Simulation summary

When TiGeSiO6 in P2 is calculated with rigid-ion Morse (force field), the volume of the conventional unit cell is 149.6 Å³ and the number of formula units Z is 1. When Zr3ReAl3Si2 in P-62m is calculated with rMS-RPBEl, the volume of the conventional unit cell (Z = 1) is 156.5 Å³. We ran rVV10 on Hg3Tl2Te4 in C2/c and found that its volume of the conventional unit cell (Z = 4) is 1226 Å³ and its volume per atom is 34.06 Å³. We ran r2SCAN-L on B20 AlPt and found that its volume of the conventional unit cell (8 atoms) is 117.4 Å³. When Zn3P2O8 in P-1 is calculated with PBEsol, the volume of the conventional unit cell (Z = 1) is 146.0 Å³. When NaAlSnTe3Se in P1 is calculated with PET-OMat-S (machine-learned potential), the volume of the conventional unit cell (7 atoms) is 257.6 Å³. We ran PBE on Na3Li(SO4)2·6H2O in R3c and found that its volume of the conventional unit cell (hexagonal axes) is 1941 Å³, its number of formula units Z is 6 and its volume per atom is 10.11 Å³. When Pd2LaAs2 in Fmmm is calculated with SevenNet-0 (machine-learned potential), the volume of the conventional unit cell (20 atoms) is 399.3 Å³. When P2S in P21/m is calculated with rVV10, the volume of the conventional unit cell (Z = 2) is 124.8 Å³ and the volume per atom is 20.80 Å³. When ZrCo2CaO6 in R32 is calculated with PBEsol, the volume of the conventional unit cell (hexagonal axes) is 288.3 Å³ and the number of formula units Z is 3. When Tl2K3Br5 in I4/mmm is calculated with PBEsol, the volume of the conventional unit cell is 704.0 Å³ and the number of atoms in the cell is 20. When Pt3NiY2Si4 in P-4m2 is calculated with r2SCAN, the volume of the conventional unit cell (Z = 1) is 166.5 Å³. We ran r2SCAN on CsAsO2 (cesium metaarsenite) in I-4 and found that its volume of the conventional unit cell is 765.8 Å³ and its number of formula units Z is 8. When GaSi7Te2 in Cmc21 is calculated with r2SCAN+D4, the volume of the conventional unit cell is 1923 Å³ and the number of formula units Z is 8. We ran MACE-MPA-0 (machine-learned potential) on cubic zirconium oxysulfide and found that its volume of the conventional unit cell (Z = 4) is 187.8 Å³ and its volume per atom is 15.65 Å³. We ran PET-MAD-S 1.6 (machine-learned potential) on ZnCd3S2Te2 in Pmm2 and found that its volume of the conventional unit cell (8 atoms) is 226.6 Å³ and its volume per atom is 28.33 Å³. When Co3OF5 in Cm is calculated with r2SCAN, the volume of the conventional unit cell is 194.8 Å³, the number of formula units Z is 2 and the volume per atom is 10.82 Å³. We ran rVV10 on PbGeO2 in P4/nmm and found that its volume of the conventional unit cell (8 atoms) is 144.8 Å³ and its volume per atom is 18.10 Å³. We ran PBE on ZnCdS2 in I-42d and found that its volume of the conventional unit cell is 366.9 Å³ and its number of formula units Z is 4. We ran r2SCAN+rVV10 on HfMg in P-6m2 and found that its volume of the conventional unit cell is 134.0 Å³ and its number of atoms in the cell is 6. When zinc-blende aluminum phosphide is calculated with PBEsol, the volume of the conventional unit cell (Z = 4) is 163.8 Å³ and the volume per atom is 20.47 Å³. We ran r2SCAN+U on Na6Fe3P4O16 in I-43d and found that its volume of the conventional unit cell (116 atoms) is 1579 Å³. When Ag4SrP2 in R-3m is calculated with r2SCAN, the volume of the conventional unit cell (hexagonal axes) is 417.2 Å³, the number of atoms in the cell is 21 and the volume per atom is 19.86 Å³. We ran PBE+U on KMnPO4 (potassium manganese phosphate) in P-1 and found that its volume of the conventional unit cell (Z = 4) is 444.4 Å³. We ran OFR2 on AlZr2Mg2 in I4/mmm and found that its volume of the conventional unit cell is 206.6 Å³ and its number of atoms in the cell is 10. We ran r2SCAN on B2Al2PSb2As in C2 and found that its volume of the conventional unit cell is 319.1 Å³ and its number of formula units Z is 2. We ran HSE06 on GaInSe2 in C2/c and found that its volume of the conventional unit cell is 445.4 Å³ and its number of formula units Z is 4. When Sc4NiAu2Ga in R-3m is calculated with r2SCAN, the volume of the conventional unit cell (hexagonal axes, Z = 3) is 440.9 Å³. We ran r2SCAN+rVV10 on Nb3SbSe6 in P6322 and found that its volume of the conventional unit cell is 454.4 Å³ and its number of atoms in the cell is 20. When Zr4NiCo in I422 is calculated with HISS+SOC, the volume of the conventional unit cell is 220.0 Å³ and the number of atoms in the cell is 12. When Cr5B3 in I4/mcm is calculated with PBEsol, the volume of the conventional unit cell is 285.6 Å³, the number of formula units Z is 4 and the volume per atom is 8.925 Å³. We ran r2SCAN on Zn2Ge2P2SbAs in P1 and found that its volume of the conventional unit cell is 179.8 Å³, its number of atoms in the cell is 8 and its volume per atom is 22.48 Å³.